First-principles data

According to r2SCAN with HSE06 band edges, ScPt3 on diamond(001) (remark: this method failed its lab check) has a Schottky barrier to the conduction band of 4.31 eV and a Schottky barrier to the valence band of 0.99 eV.

At the r2SCAN+rVV10 with HSE06 band edges level, a P63/mmc Ho(0001)/R-3m RbNdO2(0001) stack (remark: this method failed a lab check: a barrier's change between two metals on one substrate; 4f levels left out) shows a Schottky barrier to the conduction band of 4.03 eV and a Schottky barrier to the valence band of 0.76 eV.

According to r2SCAN+rVV10 with HSE06 band edges, an I41/amd Sn(110)/Fd-3m La2Hf2O7(110) stack (remark: this method failed a lab check: a barrier's change between two metals on one substrate) has a Schottky barrier to the conduction band of 2.16 eV and a Schottky barrier to the valence band of 3.75 eV.

At the r2SCAN+rVV10 with HSE06 band edges level, R-3m PdCoO2(0001) on P-31m CaSb2O6(11-20) (remark: this method failed a lab check: a barrier's change between two metals on one substrate) shows a Schottky barrier to the conduction band of 2.11 eV and a Schottky barrier to the valence band of 2.70 eV.

According to r2SCAN+rVV10 with HSE06 band edges, a C2/m Sr2Ru3O10(100)/Cm AlGa3N4(010) [wurtzite (11-20)] stack (remark: this method failed a lab check: a barrier's change between two metals on one substrate) has a Schottky barrier to the conduction band of 2.72 eV and a Schottky barrier to the valence band of 1.01 eV.

According to r2SCAN+rVV10 with HSE06 band edges, the Nb(100)–monolayer WSSe (S side down) interface (remark: the sheet didn't stay whole; this method failed a lab check: a barrier's change between two contacts, against spectra) has a Schottky barrier to the conduction band of 0.771 eV and a Schottky barrier to the valence band of 1.159 eV.

At the r2SCAN with HSE06 band edges level, a Gd3Si5/6H-SiC(000-1) Schottky junction (remark: this method failed its lab check; 4f levels left out) shows a Schottky barrier to the conduction band of 2.12 eV and a Schottky barrier to the valence band of 0.79 eV.

According to r2SCAN with hybrid band edges, amorphous Ti0.9P0.1O2.05 on InP (remark: a learned potential made the glass; this method failed its lab check) has a conduction-edge offset (insulator relative to the semiconductor) of 1.462 eV and a valence-edge offset (barrier for holes) of 2.32 eV.

At the r2SCAN+rVV10 with HSE06 band edges level, a R-3m PtCoO2(11-20)/Pnma Ca2Ge(100) stack (remark: this method failed a lab check: a barrier's change between two metals on one substrate) shows a Schottky barrier to the conduction band of 0.70 eV and a Schottky barrier to the valence band of -0.01 eV.

According to r2SCAN+rVV10 with HSE06 band edges, Cr(110) on LiYF4(112) (scheelite structure) has a Schottky barrier to the conduction band of 3.65 eV.

According to r2SCAN+rVV10 with HSE06 band edges, an I4/mmm MoSi2(110)/P-3m1 BaMg2As2(0001) stack (remark: this method failed a lab check: a barrier's change between two metals on one substrate) has a Schottky barrier to the conduction band of 0.28 eV and a Schottky barrier to the valence band of 1.29 eV.

According to r2SCAN+rVV10 with HSE06 band edges, the TaS2–monolayer MoS2 interface (remark: this method failed a lab check: a barrier's change between two contacts, against spectra) has a Schottky barrier to the conduction band of 1.716 eV and a Schottky barrier to the valence band of 0.362 eV.

According to r2SCAN+rVV10 with HSE06 band edges, ZrO2(001) (baddeleyite structure) covered by Ag(111) has a Schottky barrier to the conduction band of 1.13 eV.

According to r2SCAN+rVV10 with HSE06 band edges, LiNbO3(11−20) (lithium niobate structure) covered by Al3Sc(111) has a Schottky barrier to the conduction band of 0.64 eV.

According to r2SCAN with HSE06 band edges, an YSi/β-Ga2O3(001) Schottky junction (remark: this method failed its lab check) has a Schottky barrier to the conduction band of 0.06 eV and a Schottky barrier to the valence band of 4.12 eV.

According to r2SCAN+rVV10 with HSE06 band edges, Fm-3m Au(111) on C2/c BiO2(100) (remark: this method failed a lab check: a barrier's change between two metals on one substrate) has a Schottky barrier to the conduction band of 0.334 eV and a Schottky barrier to the valence band of 1.97 eV.

According to r2SCAN+rVV10 with HSE06 band edges, BeO(10−10) (wurtzite structure) covered by Al3Sc(111) has a Schottky barrier to the conduction band of 4.70 eV.

According to r2SCAN+rVV10 with HSE06 band edges, a P63/mmc MnSb(10-11)/F-43m AlSb(110) stack (remark: this method failed a lab check: a barrier's change between two metals on one substrate) has a Schottky barrier to the conduction band of 1.02 eV and a Schottky barrier to the valence band of 0.54 eV.

According to r2SCAN+rVV10 with HSE06 band edges, TiO2(101) (anatase structure) covered by Cu(001) has a Schottky barrier to the conduction band of 0.15 eV.

According to r2SCAN+rVV10 with HSE06 band edges, a Fm-3m ZrB12(100)/P-3m1 BaMg2P2(0001) stack (remark: this method failed a lab check: a barrier's change between two metals on one substrate) has a Schottky barrier to the conduction band of 0.202 eV and a Schottky barrier to the valence band of 1.55 eV.

According to r2SCAN+rVV10 with HSE06 band edges, an I4/m Hf5Te4(110)/P2/c GdTaO4(001) stack (remark: this method failed a lab check: a barrier's change between two metals on one substrate; 4f levels left out) has a Schottky barrier to the conduction band of 0.47 eV and a Schottky barrier to the valence band of 5.13 eV.

At the r2SCAN+rVV10 with HSE06 band edges level, P42/mnm IrO2(100) on Fm-3m CeO2(110) (remark: this method failed a lab check: a barrier's change between two metals on one substrate) shows a Schottky barrier to the conduction band of 1.13 eV and a Schottky barrier to the valence band of 2.35 eV.

According to r2SCAN+rVV10 with HSE06 band edges, an I4/mcm CuAl2(110)/Fm-3m K2Te(111) stack (remark: this method failed a lab check: a barrier's change between two metals on one substrate) has a Schottky barrier to the conduction band of 1.35 eV and a Schottky barrier to the valence band of 1.43 eV.

At the r2SCAN with HSE06 band edges level, ScRh on InGaP2(110) (remark: this method failed its lab check) shows a Schottky barrier to the conduction band of 0.65 eV and a Schottky barrier to the valence band of 1.08 eV.